Simulation summary

formula; symmetry; functional; result
SrCaSn6; P4/mmm; DFT (r2SCAN); "electrons per atom (filled shells, Sn 5s) 1.7; band centre from the Fermi level (filled shells, Sn 5s) -6.88 eV; electrons per atom (filled shells, Sn 5p) 2.7; band centre from the Fermi level (filled shells, Sn 5p) -2.69 eV"
Rh2CrSi; Cmcm; DFT (r2SCAN); "electrons per atom (filled shells, Rh 4d) 8.4; band centre from the Fermi level (filled shells, Rh 4d) -3.19 eV; electrons per atom (filled shells, Cr 3d) 4.9; band centre from the Fermi level (filled shells, Cr 3d) -2.20 eV; electrons per atom (filled shells, Si 3p) 2.7; band centre from the Fermi level (filled shells, Si 3p) -4.76 eV"
AcMgPtZn2; Imm2; DFT (r2SCAN); "electrons per atom (filled shells, Ac 6d) 2.7; band centre from the Fermi level (filled shells, Ac 6d) -2.68 eV; electrons per atom (filled shells, Ac 5f) 0.6; band centre from the Fermi level (filled shells, Ac 5f) -2.46 eV; electrons per atom (filled shells, Pt 5d) 9.2; band centre from the Fermi level (filled shells, Pt 5d) -3.39 eV"
Bi3SbSe3; P2_1/m; r2SCAN+rVV10; "electrons per atom (filled shells, Bi 6s) 1.9; band centre from the valence band top (filled shells, Bi 6s) -10.61 eV; electrons per atom (filled shells, Bi 6p) 2.5; electrons per atom (filled shells, Sb 5s) 1.7; band centre from the valence band top (filled shells, Sb 5s) -8.82 eV; electrons per atom (filled shells, Sb 5p) 3.5"
Ba2AgAu4Ge3; P-4m2; DFT (r2SCAN); "electrons per atom (filled shells, Ge 4s) 1.7; band centre from the Fermi level (filled shells, Ge 4s) -8.35 eV; electrons per atom (filled shells, Ge 4p) 3.3; band centre from the Fermi level (filled shells, Ge 4p) -2.88 eV"
BiScF6; R-3; DFT (r2SCAN); "electrons per atom (filled shells, Bi 6s) 1.9; band centre from the valence band top (filled shells, Bi 6s) -6.75 eV; electrons per atom (filled shells, Bi 6p) 0.9; band centre from the valence band top (filled shells, Bi 6p) -4.07 eV; electrons per atom (filled shells, Sc 3d) 1.0; band centre from the valence band top (filled shells, Sc 3d) -3.19 eV"
SnNb4Se8; C2/m; r2SCAN+rVV10; "electrons per atom (filled shells, Sn 5s) 1.9; band centre from the Fermi level (filled shells, Sn 5s) -6.36 eV; electrons per atom (filled shells, Sn 5p) 1.7; electrons per atom (filled shells, Nb 4d) 4.2; band centre from the Fermi level (filled shells, Nb 4d) -2.62 eV; electrons per atom (filled shells, Se 4p) 4.3"
YMgCu2Ga2; P-3m1; DFT (r2SCAN); "electrons per atom (filled shells, Ga 4p) 2.9; band centre from the Fermi level (filled shells, Ga 4p) -2.53 eV"
Hg3Te2I2; C2/c; r2SCAN+rVV10; "electrons per atom (filled shells, I 5p) 5.7; band centre from the valence band top (filled shells, I 5p) -1.16 eV"
K4As2O7; C2/c; DFT (r2SCAN); "electrons per atom (filled shells, O 2p) 5.1; band centre from the valence band top (filled shells, O 2p) -1.58 eV"
SrAg2Zn; Cmcm; DFT (r2SCAN); "electrons per atom (filled shells, Ag 4d) 9.9; band centre from the Fermi level (filled shells, Ag 4d) -5.02 eV; electrons per atom (filled shells, Zn 3d) 10; band centre from the Fermi level (filled shells, Zn 3d) -7.54 eV"
Mg4InGa2; R-3m; DFT (r2SCAN); "electrons per atom (filled shells, In 5s) 1.6; band centre from the Fermi level (filled shells, In 5s) -5.21 eV; electrons per atom (filled shells, In 5p) 2.5; band centre from the Fermi level (filled shells, In 5p) -3.61 eV; electrons per atom (filled shells, Ga 4s) 1.6; band centre from the Fermi level (filled shells, Ga 4s) -6.22 eV"